At the r²SCAN + SOC level, AsAuS (Pca2₁) (remark: The undoped crystal's own electrons and holes change the coefficient by 10 μV/K or more up to 10¹⁸ per cm³ at 600 K and up to 10¹⁹ at 900 K, and the second set's often at heavier doping and lower temperature too. Those values hang on the gap, and on giving electrons and holes the same relaxation time. r2SCAN usually makes a gap too narrow. HSE06 gives these bands a gap of 0.84 eV) shows a undoped conductivity over relaxation time (c, 300 K) of 0.00015 ×10¹⁸ per Ω m s, a undoped conductivity over relaxation time (c, 600 K) of 0.061 ×10¹⁸ per Ω m s and a undoped conductivity over relaxation time (c, 900 K) of 0.54 ×10¹⁸ per Ω m s.
According to r²SCAN + SOC, MgCu2-type BaPd₂ (remark: The undoped crystal's own electrons and holes change the coefficient by 10 μV/K or more up to 10²⁰ per cm³ at 300 K, up to 10²⁰ at 600 K and up to 10²¹ at 900 K, and the second set's often at heavier doping and lower temperature too. Those values, of which some even have their sign reversed, hang on the overlap, and on giving electrons and holes the same relaxation time. HSE06 gives these bands no gap) has a undoped conductivity over relaxation time (300 K) of 79 ×10¹⁸ per Ω m s, a undoped conductivity over relaxation time (600 K) of 80 ×10¹⁸ per Ω m s and a undoped conductivity over relaxation time (900 K) of 83 ×10¹⁸ per Ω m s.
According to HSE06 + SOC, AsCuO₃ (R3̄) has a undoped conductivity over relaxation time (600 K) of 0.011 ×10¹⁸ per Ω m s and a undoped conductivity over relaxation time (900 K) of 0.24 ×10¹⁸ per Ω m s.
According to r²SCAN + SOC, CdSb2 (I4122) (remark: The undoped crystal's own electrons and holes change the coefficient by 10 μV/K or more up to 10¹⁸ per cm³ at 300 K, up to 10¹⁹ at 600 K and up to 10²⁰ at 900 K, and the second set's often at heavier doping and lower temperature too. Those values, of which some even have their sign reversed, hang on the gap, and on giving electrons and holes the same relaxation time. r2SCAN usually makes a gap too narrow. HSE06 gives these bands a gap of 0.34 eV) has a undoped conductivity over relaxation time (a, 300 K) of 0.048 ×10¹⁸ per Ω m s, a undoped conductivity over relaxation time (a, 600 K) of 0.65 ×10¹⁸ per Ω m s, a undoped conductivity over relaxation time (a, 900 K) of 2.3 ×10¹⁸ per Ω m s, a undoped conductivity over relaxation time (c, 300 K) of 0.10 ×10¹⁸ per Ω m s, a undoped conductivity over relaxation time (c, 600 K) of 1.3 ×10¹⁸ per Ω m s and a undoped conductivity over relaxation time (c, 900 K) of 4.4 ×10¹⁸ per Ω m s.
According to r²SCAN + SOC, LiSbYb (Pnma) (remark: The undoped crystal's own electrons and holes change the coefficient by 10 μV/K or more up to 10²¹ per cm³ at 300 K, up to 10²¹ at 600 K and up to 10²¹ at 900 K, and the second set's often at heavier doping and lower temperature too. Those values, of which some even have their sign reversed, hang on the overlap, and on giving electrons and holes the same relaxation time. r2SCAN can close a real gap; The holes are so heavy that they may hop rather than move in bands, which the calculation assumes) has a undoped conductivity over relaxation time (a, 300 K) of 19 ×10¹⁸ per Ω m s, a undoped conductivity over relaxation time (a, 600 K) of 36 ×10¹⁸ per Ω m s, a undoped conductivity over relaxation time (a, 900 K) of 51 ×10¹⁸ per Ω m s, a undoped conductivity over relaxation time (b, 300 K) of 44 ×10¹⁸ per Ω m s, a undoped conductivity over relaxation time (b, 600 K) of 94 ×10¹⁸ per Ω m s and a undoped conductivity over relaxation time (b, 900 K) of 130 ×10¹⁸ per Ω m s.
According to r²SCAN + SOC, β-CdP2 (P43212) has a undoped conductivity over relaxation time (a, 900 K) of 0.00052 ×10¹⁸ per Ω m s.
According to r²SCAN + SOC, Cu4CdZnSn2S8 (P-42m) (remark: The undoped crystal's own electrons and holes change the coefficient by 10 μV/K or more up to 10¹⁹ per cm³ at 600 K and up to 10²⁰ at 900 K, and the second set's often at heavier doping and lower temperature too. Those values, of which some even have their sign reversed, hang on the gap, and on giving electrons and holes the same relaxation time. r2SCAN usually makes a gap too narrow. HSE06 gives these bands a gap of 1.13 eV) has a undoped conductivity over relaxation time (a, 300 K) of 0.0050 ×10¹⁸ per Ω m s, a undoped conductivity over relaxation time (a, 600 K) of 0.25 ×10¹⁸ per Ω m s, a undoped conductivity over relaxation time (a, 900 K) of 1.1 ×10¹⁸ per Ω m s, a undoped conductivity over relaxation time (c, 300 K) of 0.0054 ×10¹⁸ per Ω m s, a undoped conductivity over relaxation time (c, 600 K) of 0.27 ×10¹⁸ per Ω m s and a undoped conductivity over relaxation time (c, 900 K) of 1.1 ×10¹⁸ per Ω m s.
According to r²SCAN + SOC, PdPtS₂ (Pmmm) (remark: The undoped crystal's own electrons and holes change the coefficient by 10 μV/K or more up to 10¹⁹ per cm³ at 300 K, up to 10²⁰ at 600 K and up to 10²⁰ at 900 K, and the second set's often at heavier doping and lower temperature too. Those values hang on the gap, and on giving electrons and holes the same relaxation time. r2SCAN usually makes a gap too narrow. HSE06 gives these bands a gap of 0.96 eV) has a undoped conductivity over relaxation time (a, 300 K) of 0.11 ×10¹⁸ per Ω m s, a undoped conductivity over relaxation time (a, 600 K) of 1.5 ×10¹⁸ per Ω m s, a undoped conductivity over relaxation time (a, 900 K) of 4.9 ×10¹⁸ per Ω m s, a undoped conductivity over relaxation time (b, 300 K) of 0.076 ×10¹⁸ per Ω m s, a undoped conductivity over relaxation time (b, 600 K) of 1.1 ×10¹⁸ per Ω m s and a undoped conductivity over relaxation time (b, 900 K) of 3.6 ×10¹⁸ per Ω m s.
At the HSE06 + SOC level, Tl2CdSnTe4 (I-42m) shows a undoped conductivity over relaxation time (600 K) of 0.0079 ×10¹⁸ per Ω m s and a undoped conductivity over relaxation time (900 K) of 0.13 ×10¹⁸ per Ω m s.
At the r²SCAN + SOC level, Sn3SeS2 (P-3m1) (remark: The undoped crystal's own electrons and holes change the coefficient by 10 μV/K or more up to 10¹⁹ per cm³ at 300 K, up to 10²⁰ at 600 K and up to 10²⁰ at 900 K, and the second set's often at heavier doping and lower temperature too. Those values, of which some even have their sign reversed, hang on the gap, and on giving electrons and holes the same relaxation time. r2SCAN usually makes a gap too narrow. HSE06 gives these bands a gap of 0.16 eV) shows a undoped conductivity over relaxation time (a, 300 K) of 0.59 ×10¹⁸ per Ω m s, a undoped conductivity over relaxation time (a, 600 K) of 5.6 ×10¹⁸ per Ω m s, a undoped conductivity over relaxation time (a, 900 K) of 14 ×10¹⁸ per Ω m s and a undoped conductivity over relaxation time (c, 900 K) of 14 ×10¹⁸ per Ω m s.
According to r²SCAN + SOC, Ag₂GeS₂Se₂Sr (C2) (remark: The undoped crystal's own electrons and holes change the coefficient by 10 μV/K or more up to 10¹⁸ per cm³ at 900 K, and the second set's often at heavier doping and lower temperature too. Those values hang on the gap, and on giving electrons and holes the same relaxation time. r2SCAN usually makes a gap too narrow. HSE06 gives these bands a gap of 1.09 eV) has a undoped conductivity over relaxation time (third, 300 K) of 5.2e-06 ×10¹⁸ per Ω m s, a undoped conductivity over relaxation time (third, 600 K) of 0.0054 ×10¹⁸ per Ω m s and a undoped conductivity over relaxation time (third, 900 K) of 0.072 ×10¹⁸ per Ω m s.
According to r²SCAN + SOC, AlSe₂Sn (I4/mcm) (remark: The undoped crystal's own electrons and holes change the coefficient by 10 μV/K or more up to 10²¹ per cm³ at 300 K, up to 10²¹ at 600 K and up to 10²¹ at 900 K, and the second set's often at heavier doping and lower temperature too. Those values, of which some even have their sign reversed, hang on the overlap, and on giving electrons and holes the same relaxation time. r2SCAN can close a real gap. HSE06 gives these bands no gap) has a undoped conductivity over relaxation time (a, 300 K) of 110 ×10¹⁸ per Ω m s, a undoped conductivity over relaxation time (a, 600 K) of 100 ×10¹⁸ per Ω m s, a undoped conductivity over relaxation time (a, 900 K) of 100 ×10¹⁸ per Ω m s, a undoped conductivity over relaxation time (c, 300 K) of 530 ×10¹⁸ per Ω m s, a undoped conductivity over relaxation time (c, 600 K) of 530 ×10¹⁸ per Ω m s and a undoped conductivity over relaxation time (c, 900 K) of 530 ×10¹⁸ per Ω m s.
According to r²SCAN + SOC, SrCaZnBi2 (Cmc21) (remark: The undoped crystal's own electrons and holes change the coefficient by 10 μV/K or more up to 10¹⁹ per cm³ at 300 K, up to 10²⁰ at 600 K and up to 10²⁰ at 900 K, and the second set's often at heavier doping and lower temperature too. Those values, of which some even have their sign reversed, hang on the overlap, and on giving electrons and holes the same relaxation time. r2SCAN can close a real gap. HSE06 gives these bands no gap) has a undoped conductivity over relaxation time (c, 300 K) of 3.6 ×10¹⁸ per Ω m s, a undoped conductivity over relaxation time (c, 600 K) of 4.7 ×10¹⁸ per Ω m s and a undoped conductivity over relaxation time (c, 900 K) of 6.3 ×10¹⁸ per Ω m s.
According to r²SCAN + SOC, Bi₂ClO₄Y (P4/mmm) has a undoped conductivity over relaxation time (900 K) of 0.00023 ×10¹⁸ per Ω m s.
At the r²SCAN + SOC level, AgCaSb (Pnma) (remark: The undoped crystal's own electrons and holes change the coefficient by 10 μV/K or more up to 10¹⁸ per cm³ at 300 K, up to 10¹⁹ at 600 K and up to 10¹⁹ at 900 K, and the second set's often at heavier doping and lower temperature too. Those values hang on the gap, and on giving electrons and holes the same relaxation time. r2SCAN usually makes a gap too narrow. HSE06 gives these bands a gap of 0.33 eV) shows a undoped conductivity over relaxation time (c, 600 K) of 1.3 ×10¹⁸ per Ω m s and a undoped conductivity over relaxation time (c, 900 K) of 3.3 ×10¹⁸ per Ω m s.
At the HSE06 + SOC level, HgTe₃Zn₂ (Cc) shows a undoped conductivity over relaxation time (best conducting, 600 K) of 4.7e-05 ×10¹⁸ per Ω m s, a undoped conductivity over relaxation time (best conducting, 900 K) of 0.0035 ×10¹⁸ per Ω m s, a undoped conductivity over relaxation time (second, 600 K) of 4.5e-05 ×10¹⁸ per Ω m s, a undoped conductivity over relaxation time (second, 900 K) of 0.0033 ×10¹⁸ per Ω m s, a undoped conductivity over relaxation time (third, 600 K) of 4.4e-05 ×10¹⁸ per Ω m s and a undoped conductivity over relaxation time (third, 900 K) of 0.0032 ×10¹⁸ per Ω m s.
At the HSE06 + SOC level, SrYCuTe2S (Cmcm) shows a undoped conductivity over relaxation time (a, 600 K) of 0.00022 ×10¹⁸ per Ω m s, a undoped conductivity over relaxation time (a, 900 K) of 0.013 ×10¹⁸ per Ω m s, a undoped conductivity over relaxation time (b, 600 K) of 0.00012 ×10¹⁸ per Ω m s, a undoped conductivity over relaxation time (b, 900 K) of 0.0067 ×10¹⁸ per Ω m s, a undoped conductivity over relaxation time (c, 600 K) of 5.4e-05 ×10¹⁸ per Ω m s and a undoped conductivity over relaxation time (c, 900 K) of 0.0029 ×10¹⁸ per Ω m s.
At the HSE06 + SOC level, CaRh₂Si₂ (I4/mmm) shows a undoped conductivity over relaxation time (300 K) of 520 ×10¹⁸ per Ω m s, a undoped conductivity over relaxation time (600 K) of 520 ×10¹⁸ per Ω m s and a undoped conductivity over relaxation time (900 K) of 520 ×10¹⁸ per Ω m s.
According to r²SCAN + SOC, BaSnO2 (P21/c) has a undoped conductivity over relaxation time (best conducting, 900 K) of 0.00012 ×10¹⁸ per Ω m s, a undoped conductivity over relaxation time (second, 900 K) of 9.8e-05 ×10¹⁸ per Ω m s and a undoped conductivity over relaxation time (third, 900 K) of 9e-05 ×10¹⁸ per Ω m s.
According to r²SCAN + SOC, CdGa₄SSb₄ (R3m) (remark: The undoped crystal's own electrons and holes change the coefficient by 10 μV/K or more up to 10¹⁸ per cm³ at 600 K and up to 10¹⁹ at 900 K, and the second set's often at heavier doping and lower temperature too. Those values, of which some even have their sign reversed, hang on the gap, and on giving electrons and holes the same relaxation time. r2SCAN usually makes a gap too narrow. HSE06 gives these bands a gap of 0.55 eV) has a undoped conductivity over relaxation time (300 K) of 0.0077 ×10¹⁸ per Ω m s, a undoped conductivity over relaxation time (600 K) of 0.16 ×10¹⁸ per Ω m s and a undoped conductivity over relaxation time (900 K) of 0.56 ×10¹⁸ per Ω m s.
At the HSE06 + SOC level, Ti2TeSe6 (C2/m) shows a undoped conductivity over relaxation time (best conducting, 300 K) of 0.0026 ×10¹⁸ per Ω m s, a undoped conductivity over relaxation time (best conducting, 600 K) of 0.25 ×10¹⁸ per Ω m s, a undoped conductivity over relaxation time (best conducting, 900 K) of 1.5 ×10¹⁸ per Ω m s, a undoped conductivity over relaxation time (second, 300 K) of 0.0018 ×10¹⁸ per Ω m s, a undoped conductivity over relaxation time (second, 600 K) of 0.22 ×10¹⁸ per Ω m s and a undoped conductivity over relaxation time (second, 900 K) of 1.4 ×10¹⁸ per Ω m s.
According to HSE06 + SOC, N₂NbY (P6₃/mmc) has a undoped conductivity over relaxation time (a, 300 K) of 0.0027 ×10¹⁸ per Ω m s, a undoped conductivity over relaxation time (a, 600 K) of 0.21 ×10¹⁸ per Ω m s, a undoped conductivity over relaxation time (a, 900 K) of 1.1 ×10¹⁸ per Ω m s, a undoped conductivity over relaxation time (c, 300 K) of 0.0013 ×10¹⁸ per Ω m s, a undoped conductivity over relaxation time (c, 600 K) of 0.11 ×10¹⁸ per Ω m s and a undoped conductivity over relaxation time (c, 900 K) of 0.64 ×10¹⁸ per Ω m s.
According to r²SCAN + SOC, OsSbTe (P2₁/c) (remark: The undoped crystal's own electrons and holes change the coefficient by 10 μV/K or more up to 10¹⁹ per cm³ at 900 K, and the second set's often at heavier doping and lower temperature too. Those values hang on the gap, and on giving electrons and holes the same relaxation time. r2SCAN usually makes a gap too narrow. HSE06 gives these bands a gap of 1.34 eV) has a undoped conductivity over relaxation time (best conducting, 600 K) of 0.0014 ×10¹⁸ per Ω m s, a undoped conductivity over relaxation time (best conducting, 900 K) of 0.047 ×10¹⁸ per Ω m s, a undoped conductivity over relaxation time (second, 600 K) of 0.00096 ×10¹⁸ per Ω m s, a undoped conductivity over relaxation time (second, 900 K) of 0.037 ×10¹⁸ per Ω m s, a undoped conductivity over relaxation time (third, 600 K) of 0.00083 ×10¹⁸ per Ω m s and a undoped conductivity over relaxation time (third, 900 K) of 0.029 ×10¹⁸ per Ω m s.
According to r²SCAN + SOC, CRh₃Tm (Pm3̄m) (remark: The undoped crystal's own electrons and holes change the coefficient by 10 μV/K or more up to 10²⁰ per cm³ at 300 K, up to 10²¹ at 600 K and up to 10²¹ at 900 K, and the second set's often at heavier doping and lower temperature too. Those values, of which some even have their sign reversed, hang on the overlap, and on giving electrons and holes the same relaxation time. r2SCAN can close a real gap. In the DFT code and without spin-orbit coupling, HSE06 gives these bands no gap) has a undoped conductivity over relaxation time (300 K) of 61 ×10¹⁸ per Ω m s, a undoped conductivity over relaxation time (600 K) of 64 ×10¹⁸ per Ω m s and a undoped conductivity over relaxation time (900 K) of 72 ×10¹⁸ per Ω m s.